According to r2SCAN meta-GGA, Ti2HfBa3O9 [#164] has a unit cell volume (15 atoms) of 199.8 Å³.

At the r²SCAN+D3(BJ) level, AuO2F6 [#2] shows a unit-cell volume of 112.7 Å³ and a number of formula units Z of 1.

At the HSE06 hybrid DFT level, K3Ta(O2)4 [I-42m] shows a volume of the unit cell (Z = 2) of 374.6 Å³.

According to DFT (PBE), B20 iron monogermanide has a cell volume of 101.4 Å³ and a number of formula units Z of 4.

According to r²SCAN+U, α-manganese(II) molybdate has a conventional cell volume (Z = 8) of 690.2 Å³.

According to DFT (PBEsol), CdSb-type zinc monoarsenide has a unit cell volume of 304.2 Å³, a number of atoms in the cell of 16 and a volume per atom of 19.01 Å³.

According to r2SCAN meta-GGA, MoCrC [Pna21] has a conventional cell volume of 136.8 Å³ and a number of formula units Z of 4.

At the DFT (PBE) level, Pb2ZrTiO6 [R3m] shows a unit cell volume (hexagonal axes) of 413.1 Å³ and a number of atoms in the cell of 30.